Computed values

| Formula | Symmetry | Theory | Result |
|---|---|---|---|
| Ba₄ZrN₄ | P-1 | r2SCAN meta-GGA | bulk modulus 54.4 GPa |
| Sc₂VPt₉ | P4/mmm | r2SCAN meta-GGA | magnitude of e²qQ/h at the V site 3.93 MHz; highest NQR transition frequency for V 0.842 MHz |
| LaInGe₂ | P4/mmm | r2SCAN meta-GGA | bulk elastic modulus 67 GPa |
| CaCu₆Au₆ | Immm | r2SCAN meta-GGA | calculated Eg (with SOC) 0.00 eV |